Task: estimate the r2SCAN+rVV10 result for RbFeHfTe3 [P-1].
Answer: theoretical band gap 0.4 eV

Task: estimate the r²SCAN result for ScHSe [P-6m2].
Answer: energy of formation -1.4 eV/atom

Task: estimate the rVV10 result for a freestanding sheet of SnAsTe3 [R3m] (1 layer).
Answer: energy of formation 0.0 eV/atom

Q: What does r²SCAN give for La3Pt4In2Ge2 [P-3m1]?
A: The wavelength (dip in reflectance) is 400 nm and the reflectance (dip in reflectance) is 38 %.

Q: What does r²SCAN give for Al2SnO(BO3)2 [R32]?
A: The powder d is 2.13 pm/V, the largest d with pump and harmonic polarised alike is 3.08 pm/V and the Miller ratio is 0.313 pm/V.

Task: estimate the r2SCAN+rVV10 result for Bi2MnSe4 [C2/m].
Answer: volume 27 Å³/atom

Q: What does r²SCAN give for Mn3ZnC [Pm-3m]?
A: The log moment slope with log volume is 0.75 and the hydrostatic bulk modulus is 119 GPa.

Task: estimate the r2SCAN shifted to the HSE06 gap result for K4TlF5 [I4/m].
Answer: refractive index at 589 nm (across c) 1.57 and refractive index at 589 nm (along c) 1.58

Task: estimate the r2SCAN+rVV10 result for the K2NaAlP2 (010) surface [Ibam] (top layer K, then P).
Answer: theoretical gap at face 1.19 eV

Q: What does r²SCAN give for LaZn2InAl [I-4m2]?
A: The bulk modulus is 75 GPa.

Q: What does PET-MAD-S 1.6 (machine-learned potential) give for a neutral vacant antimony site (5-fold site) in Ba2Pd4AuSb3 [P-4m2] (30-atom cell, from the pure elements)?
A: The defect formation energy is 2.7 eV.

Task: estimate the r²SCAN result for Pb3Ga3Ge2SbO14 [P321].
Answer: percent change of axes for 1 percent of volume (a) 0.38 and percent change of axes for 1 percent of volume (c) 0.24